| formula | symmetry | method | cell volume V [Å³] | number of atoms in the cell | volume per atom [Å³] |
|---|---|---|---|---|---|
| AgCo2Zr2 | Immm | DFT-r2SCAN | 165.5 | 10 | 16.55 |